Calculated properties

PdIn$_3$Zn$_4$ intermetallic (P4/mmm) was studied in N12, where its minimum optical phonon frequency ω$_{min}$ at the Γ point (imaginary modes negative) equals -46.36 cm⁻¹.
SiH$_3$Cl (Cmc2$_1$) (at 4 GPa) was studied in MACE-MPA-0+D3(BJ) (machine-learned potential), where its minimum optical phonon frequency ω$_{min}$ at the Γ point (imaginary modes negative) equals 103.8 cm⁻¹.
wurtzite InP (P6$_3$mc) (-2.4% uniaxial strain along [11-20], other dimensions held) was studied in GFN1-xTB (tight binding), where its minimum optical phonon frequency ω$_{min}$ at the Γ point (imaginary modes negative) equals 41.97 cm⁻¹.
Within r2SCAN meta-GGA, TiO$_2$-II (Pbcn) (-1.5% biaxial strain in the (001) plane) is found to have a minimum optical phonon frequency ω$_{min}$ at the Γ point (imaginary modes negative) of 155.4 cm⁻¹, an ε$_∞$ (isotropic average) of 6.742 and a long-wavelength index of refraction (isotropic average) of 2.596. Measurements on unstrained TiO2 (phase not stated) find a refractive index of 2.9 (at 488 nm, 298 K). Measurements on unstrained TiO2 (rutile, P42/mnm) find an electronic permittivity of 7.37 (weighted mean over directions).
Zr$_2$Co$_2$Cu intermetallic (Immm) was studied in HSE06 hybrid DFT, where its minimum optical phonon frequency ω$_{min}$ at the Γ point (imaginary modes negative) equals 140.9 cm⁻¹.
SiC (P3m1) (+3% biaxial strain in the (11-20) plane, other dimensions held) was studied in GGA-PBEsol, where its minimum optical phonon frequency ω$_{min}$ at the Γ point (imaginary modes negative) equals 159.7 cm⁻¹.
CSe (Pnma) (at 1.5 GPa) was studied in HSE06+D3, where its minimum optical phonon frequency ω$_{min}$ at the Γ point (imaginary modes negative) equals -29.22 cm⁻¹.
Within r2SCAN meta-GGA, Ir$_3$PtAl$_4$ intermetallic (Pmmm) is found to have a minimum optical phonon frequency ω$_{min}$ at the Γ point (imaginary modes negative) of 87.33 cm⁻¹.
Within r2SCAN meta-GGA, β-Mo$_2$HfO$_8$ (+2% biaxial strain in the (001) plane) is found to have a minimum optical phonon frequency ω$_{min}$ at the Γ point (imaginary modes negative) of 66.70 cm⁻¹.
Within MACE-MPA-0 (machine-learned potential), InB$_3$Sb$_4$ (P$\bar{4}$m2) (remark: doubtful: it relaxed to a cell whose proportions differ from the given one's by over 8%) is found to have a minimum optical phonon frequency ω$_{min}$ at the Γ point (imaginary modes negative) of 45.81 cm⁻¹.
the francium potassium bromide FrK$_4$Br$_5$ (Immm) (+2.4% uniaxial strain along [010]) was studied in GGA-PBEsol, where its minimum optical phonon frequency ω$_{min}$ at the Γ point (imaginary modes negative) equals 25.72 cm⁻¹, its ε$_∞$ (isotropic average) equals 2.629 and its long-wavelength index of refraction (isotropic average) equals 1.621.
Within HSE06 hybrid DFT, the nickel silicide NiSi (Pmmn) (+4.5% shear strain between [010] and [100]) is found to have a minimum optical phonon frequency ω$_{min}$ at the Γ point (imaginary modes negative) of 174.4 cm⁻¹.
Within PET-OMat-S+D3(BJ) (machine-learned potential), the lithium vanadium oxide Li$_7$VO$_6$ (R3) is found to have a minimum optical phonon frequency ω$_{min}$ at the Γ point (imaginary modes negative) of 188.8 cm⁻¹.
Within PET-OMAD-S (machine-learned potential), Al$_3$Ga$_2$P$_2$Sb$_3$ (R3m) (at 3 GPa) is found to have a minimum optical phonon frequency ω$_{min}$ at the Γ point (imaginary modes negative) of 32.99 cm⁻¹.
WCoAl5 (P4/mmm) was studied in HSE06 hybrid DFT, where its minimum optical phonon frequency ω$_{min}$ at the Γ point (imaginary modes negative) equals 131.9 cm⁻¹.
NaGeCl$_3$ (R3c) was studied in PET-OMat-S (machine-learned potential), where its minimum optical phonon frequency ω$_{min}$ at the Γ point (imaginary modes negative) equals 35.41 cm⁻¹.
Cd$_3$S$_2$Te (P3m1) was studied in r2SCAN meta-GGA, where its minimum optical phonon frequency ω$_{min}$ at the Γ point (imaginary modes negative) equals 28.08 cm⁻¹, its mean phonon thermal conductivity κ$_{ph}$ at a temperature of 300 K equals 4.601 W m⁻¹ K⁻¹, its in-plane (⊥ c) lattice thermal conductivity at 300 K equals 4.792 W m⁻¹ K⁻¹ and its orientation-averaged phonon thermal conductivity at 300 K for isotopically pure material equals 4.684 W m⁻¹ K⁻¹.
CaNi$_3$Al$_2$ intermetallic (P6/mmm) (at 2 GPa) was studied in HSE06 hybrid DFT, where its minimum optical phonon frequency ω$_{min}$ at the Γ point (imaginary modes negative) equals -28.00 cm⁻¹.
RbClF$_2$ (R$\bar{3}$m) (on the lattice of CsClF2) was studied in r2SCAN meta-GGA, where its minimum optical phonon frequency ω$_{min}$ at the Γ point (imaginary modes negative) equals 48.85 cm⁻¹, its ε$_∞$ (isotropic average) equals 1.877, its long-wavelength index of refraction (isotropic average) equals 1.370 and its linear birefringence (e-ray index minus o-ray index) equals 0.212.
Within MACE-MPA-0 (machine-learned potential), the lithium cadmium tin bromide Li$_2$CdSnBr$_6$ (R3) (-1.5% biaxial strain in the (10-10) plane) is found to have a minimum optical phonon frequency ω$_{min}$ at the Γ point (imaginary modes negative) of 45.27 cm⁻¹.
M'-type TaGdO$_4$ (+4.5% shear strain between [010] and [100]) was studied in PET-OMat-S (machine-learned potential), where its minimum optical phonon frequency ω$_{min}$ at the Γ point (imaginary modes negative) equals 94.48 cm⁻¹.
Within rVV10, RuNiCuGa intermetallic (F$\bar{4}$3m) is found to have a minimum optical phonon frequency ω$_{min}$ at the Γ point (imaginary modes negative) of 170.3 cm⁻¹.
Within r2SCAN meta-GGA, Ca2InPN4 (Pmn21) is found to have a minimum optical phonon frequency ω$_{min}$ at the Γ point (imaginary modes negative) of 80.41 cm⁻¹.
Within HSE06 hybrid DFT, the chromium germanide CrGe$_2$ (I4/mmm) is found to have a minimum optical phonon frequency ω$_{min}$ at the Γ point (imaginary modes negative) of 196.1 cm⁻¹.
Within GGA-PBEsol, HfLiNi intermetallic (I4mm) is found to have a minimum optical phonon frequency ω$_{min}$ at the Γ point (imaginary modes negative) of 157.0 cm⁻¹.
Within GGA-PBEsol, Mg3Zn4S5Se2 (R3m) is found to have a minimum optical phonon frequency ω$_{min}$ at the Γ point (imaginary modes negative) of 27.46 cm⁻¹.
Cd$_2$Mg$_2$SSe$_3$ (P3m1) (+2% biaxial strain in the (11-20) plane) was studied in GGA-PBEsol, where its minimum optical phonon frequency ω$_{min}$ at the Γ point (imaginary modes negative) equals 31.43 cm⁻¹.
Within r2SCAN meta-GGA, ScIrGa$_2$ intermetallic (Cmcm) (+1.5% uniaxial strain along [010]) is found to have a minimum optical phonon frequency ω$_{min}$ at the Γ point (imaginary modes negative) of 64.88 cm⁻¹.
the barium germanide BaGe$_2$ (P$\bar{3}$m1) was studied in HSE06 hybrid DFT, where its minimum optical phonon frequency ω$_{min}$ at the Γ point (imaginary modes negative) equals 101.0 cm⁻¹.
Within HSE06 hybrid DFT, the cadmium mercury magnesium selenide Cd$_2$HgMgSe$_4$ (Pmm2) is found to have a minimum optical phonon frequency ω$_{min}$ at the Γ point (imaginary modes negative) of 29.50 cm⁻¹.
Pd$_3$Hg intermetallic (I4/mmm) was studied in PET-OMAD-S (machine-learned potential), where its minimum optical phonon frequency ω$_{min}$ at the Γ point (imaginary modes negative) equals 118.3 cm⁻¹.
the titanium nickel germanide TiNi$_6$Ge (P4/mmm) was studied in PET-OMat-S (machine-learned potential), where its minimum optical phonon frequency ω$_{min}$ at the Γ point (imaginary modes negative) equals 142.6 cm⁻¹.